DFT results

Fe2PtPd4Ni5 [Pm] by EAM (force field) (remark: without LO-TO splitting) => top zone-centre optical mode 258 cm^-1
TaNi2Al [Fm-3m], +1% biaxial strain in the (001) plane, other dimensions held by DFT (r2SCAN) (remark: without LO-TO splitting) => top zone-centre optical mode 300 cm^-1